Simulation summary

* AuTaO4 (P2_1/c): r2SCAN+rVV10 unit cell volume (Z = 2) 138.8 Å³
* HfTaN3 (Pcca): r2SCAN unit cell volume 970.4 Å³, number of formula units Z 16
* molybdenum phosphide (I4_1md): PBEsol unit cell volume 113.5 Å³, number of atoms in the cell 8
* In3GaAs2Sb2 (P3m1): PET-MAD-S 1.6 (machine-learned potential) volume of the unit cell (8 atoms) 240.9 Å³